Calculated properties

Q: What does r2SCAN meta-GGA give for Ba3Mg2Ag4 (C2/m, no. 12)?
A: The L* value is 85, the colour parameter a* is -2, the CIE 1976 b* coordinate is 10 and the chroma C* is 10.

Task: estimate the r2SCAN meta-GGA result for Sr2Cu4GaGe3 (P-4m2).
Answer: absorption cross section per unit volume of a small sphere in water from 400 to 700 nm 30 μm²/μm³ and absorption cross section per unit volume of a small sphere in water from 700 to 1350 nm 5.1 μm²/μm³

Q: What does r2SCAN meta-GGA give for La4CoZn2 (P2_1/m, no. 11)?
A: The average volume of lanthanum atoms by Bader partitioning is 27.8 Å3, the average volume of cobalt atoms by Bader partitioning is 22.0 Å3 and the average volume of zinc atoms by Bader partitioning is 29.4 Å3.

Q: What does LDA+SOC give for Ti3Mg2 (R-3m, no. 166)?
A: The net spin moment is 0.36 μB per atom.

Task: estimate the r2SCAN meta-GGA result for Ta2W3Mo (Cmmm, no. 65).
Answer: interband ε2 averaged over 800–2500 nm 32

Q: What does r2SCAN+rVV10 give for C14H15ClCuN2O7 (P-1, no. 2)?
A: The net spin moment is 0.03 μB per atom.

Q: What does r2SCAN meta-GGA give for the (001) surface of K2H7P3O9 (P-1) (ending in KO2 over K, from the bulk band edges)?
A: The CBM depth below vacuum is 0.09 eV.

Q: What does linear response in r2SCAN give for MgPdAs (I4/mmm, no. 139)?
A: The r2SCAN electron-phonon coupling strength is 0.28.

Q: What does r2SCAN meta-GGA give for amorphous Nb7Si3 alloy (remark: a learned potential made the glass)?
A: The mass density ρm is 7.21 g/cm³.

Q: What does r2SCAN meta-GGA give for Mg2SnO4 (Pbam, no. 55)?
A: The lowest zone-centre optic mode frequency (negative when imaginary) is 111.8 cm-1, the Tr(κL)/3 at 300 K is 10.50 W/(m·K) and the average κL at 300 K (isotopically pure) is 10.71 W/(m·K).

Q: What does r2SCAN meta-GGA give for Zr2SnO5 (P2_1/c, no. 14)?
A: The heat of formation is -3.13 eV/atom.

Task: estimate the r2SCAN meta-GGA result for Sc4SiAsTe2 (P2/m, no. 10).
Answer: absorption cross section per unit volume of a small sphere in water from 400 to 700 nm 14 μm²/μm³ and absorption cross section per unit volume of a small sphere in water from 700 to 1350 nm 4.8 μm²/μm³

Task: estimate the r2SCAN meta-GGA result for Dy3CoGaSe7 (P6_3, no. 173) (remark: 4f levels left out).
Answer: ΔE_hull 42 meV atom⁻¹, crystallographic density Dx 6.95 g/cm³ and net magnetisation without the 4f contribution 0.00 μB per formula unit

Task: estimate the PET-OMat-S (machine-learned potential) result for a neutral Ga vacancy (site 2 of 3) in InGa6P7 (P1) (28-atom cell, from the pure elements).
Answer: formation energy 4.22 eV

Q: What does r2SCAN meta-GGA give for Ga3AsSb2 (Pmm2, no. 25)?
A: The lattice parameter a is 4.234 Å, the lattice parameter b is 12.70 Å, the cell length c is 5.961 Å, the crystallographic density Dx is 5.466 g/cm³ and the mean nearest-neighbour (NN) spacing is 2.548 Å.

Q: What does r2SCAN meta-GGA give for RbNaPtP2 (Cmcm, no. 63)?
A: The heat of formation is -0.65 eV/atom.